DFT results

| crystal | space group | method | result |
|---|---|---|---|
| PbSiTeO₆ | P6̄c2 | mBEEF | cell volume V (18 atoms) 237.0 Å³; volume per atom 13.16 Å³ |
| Ho-Fe-Pb compound Ho₂Fe₁₅Pb₂ | R3̄m | PBE | cell volume V (hexagonal axes) 839.0 Å³; number of atoms in the cell 57; volume per atom 14.72 Å³ |